r2SCAN gives V4Au2C3 (R-3m, no. 166) a volume of the unit cell (hexagonal axes, 54 atoms) of 616.1 Å³ and a volume per atom of 11.41 Å³. r2SCAN gives α-titanium silicon carbide a volume of the unit cell (Z = 2) of 144.1 Å³. PBE+U predicts that Ag6Cr2GeF18 (P321, no. 150) has a volume of the unit cell of 415.0 Å³ and a number of atoms in the cell of 27. r2SCAN gives Sc6Mg2N (Fm-3m) a volume of the unit cell of 762.5 Å³ and a number of formula units Z of 4. r2SCAN gives LaCo5H4 (Cmmm, no. 65) a volume of the unit cell (Z = 2) of 198.4 Å³. LDA gives SrGe2Te3 (Immm, no. 71) a volume of the unit cell of 343.4 Å³, a number of atoms in the cell of 12 and a volume per atom of 28.62 Å³. vdW-DF2 gives Rb2NaInI4 (P2/m, no. 10) a volume of the unit cell of 376.4 Å³ and a number of formula units Z of 1. PBEsol gives PdNiCuIn (I-4m2) a volume of the unit cell (Z = 2) of 111.3 Å³. r2SCAN+rVV10 predicts that Cs2SiTe3 (C2/m, no. 12) has a volume of the unit cell (Z = 4) of 1045 Å³ and a volume per atom of 43.56 Å³. MACE-MPA-0 (machine-learned potential) predicts that Mg2Co3Ni3C2 (P4mm, no. 99) has a volume of the unit cell of 108.8 Å³ and a number of formula units Z of 1. r2SCAN gives TiTaC (R3m, no. 160) a volume of the unit cell (hexagonal axes) of 121.7 Å³, a number of formula units Z of 3 and a volume per atom of 13.52 Å³. PBEsol gives NaMnCl4 (Cmmm) a volume of the unit cell of 277.0 Å³ and a number of formula units Z of 2. r2SCAN gives Pt2NiAgCo8 (P2/m, no. 10) a volume of the unit cell (12 atoms) of 147.4 Å³. SevenNet-l3i5 (machine-learned potential) predicts that Zr3Mn2Zn (P4/mmm, no. 123) has a volume of the unit cell of 105.2 Å³ and a number of formula units Z of 1. PBEsol gives SrZn3S4 (P4/mmm, no. 123) a volume of the unit cell of 152.6 Å³, a number of atoms in the cell of 8 and a volume per atom of 19.08 Å³. r2SCAN+rVV10 predicts that Ba3MnO4 (P21, no. 4) has a volume of the unit cell (Z = 2) of 310.6 Å³. r2SCAN+rVV10 predicts that Pb4Hf2Ta2O13 (Imm2, no. 44) has a volume of the unit cell (Z = 2) of 604.0 Å³. r2SCAN gives La2SnO (P21/c) a volume of the unit cell (16 atoms) of 460.3 Å³. vdW-DF2 gives KBeP (P-6m2) a volume of the unit cell (Z = 1) of 64.49 Å³ and a volume per atom of 21.50 Å³. HSE06 gives MgNiO2 (Pmmm) a volume of the unit cell (4 atoms) of 36.56 Å³. r2SCAN predicts that HfWGeSiO8 (P-1, no. 2) has a volume of the unit cell of 122.0 Å³, a number of atoms in the cell of 12 and a volume per atom of 10.17 Å³. r2SCAN gives ditantalum silicide (I4/mcm, no. 140) a volume of the unit cell (Z = 4) of 192.1 Å³. MACE-MPA-0 (machine-learned potential) gives WReS6 (P4/m, no. 83) a volume of the unit cell of 169.2 Å³ and a number of atoms in the cell of 8. r2SCAN gives CsVOBrCl3 (P1, no. 1) a volume of the unit cell of 203.7 Å³ and a number of atoms in the cell of 7.